{"compound": "AlNiPdTi(110) surface", "space_group": "F-43m", "system": "thickness t = 6.4 Å", "method": "HSE06", "calculated bandgap [eV]": 0.0}
{"compound": "L12 Fe3Ge", "measured": "saturation moment per atom = 1.65 μB (cubic)", "method": "LDA", "net magnetic moment μ [μ_B/atom]": 1.4}
{"compound": "V6MgO15(201) surface", "space_group": "Cm", "system": "top layer a half layer of O, then Mg and, on the other side, top layer a half layer of O, then V", "method": "r2SCAN", "average surface formation energy [J m-2]": 0.32, "isotropic part of the mean tensile surface stress [N/m]": -0.6}
{"compound": "BiPd8Fe2", "space_group": "C2/m", "method": "r2SCAN", "occupation n_6p per Bi atom": 3.1, "DOS-weighted average of E − EF over occupied Bi 6p states [eV]": -4.29}
{"compound": "FeGe2", "space_group": "I4/mcm", "system": "+3% uniaxial strain along [100]", "method": "r2SCAN", "V/N [Å³/atom]": 15}
{"compound": "Zn3CdO4", "space_group": "Pmn21", "system": "missing O atom", "method": "the study of a defect in HSE06 (with r²SCAN+rVV10's lattice and size correction)", "donor level below the CBM (HSE06) [eV]": 0.72, "HSE06 energy separation between the deepest anion vacancy level and the nearer band edge [eV]": 0.72}
{"compound": "SnPbSSe", "space_group": "C2/m", "method": "SevenNet-0 (machine-learned potential)", "E_form [eV/atom]": -0.5}
{"compound": "Nb3Ta2", "space_group": "I4/mmm", "method": "HSEsol", "remark": "without LO-TO splitting", "highest-frequency Γ mode without LO–TO splitting [cm⁻¹]": 208}
{"compound": "C20H10F4I2N4", "space_group": "P-1", "method": "r²SCAN+rVV10", "energy above hull (E_hull) [meV per atom]": 371, "cohesion energy [eV/atom]": 5.18, "volumetric mass density [g cm⁻³]": 2.25, "spin-orbit-corrected formation energy per atom [eV/atom]": -0.104}
{"compound": "Co3NiO8", "space_group": "C2/m", "method": "HSE06", "size of the largest magnetic moment inside any cobalt atomic sphere [μ_B]": 1.05}
{"compound": "Mg2PdGa6", "space_group": "C2/m", "method": "r2SCAN", "ħω_p [eV]": 6.45, "root mean square (RMS) electron velocity on the Fermi surface [×10⁵ m/s]": 9.51, "product of electrical resistivity ρ and carrier mean free path λ [×10⁻¹⁶ Ω m²]": 11.7, "minimum plasma energy ħω_p [eV]": 5.78, "maximum plasma energy ħω_p [eV]": 6.89, "best-axis ρλ [×10⁻¹⁶ Ω m²]": 10.6}
{"compound": "AlPdNiHf", "space_group": "P63mc", "method": "r2SCAN", "Hf 5d projected DOS at the Fermi level (states/eV per Hf atom)": 0.83, "Ni 3d projected DOS at the Fermi level (states/eV per Ni atom)": 0.33, "Pd 4d projected DOS at the Fermi level (states/eV per Pd atom)": 0.16, "Al 3p projected DOS at the Fermi level (states/eV per Al atom)": 0.66}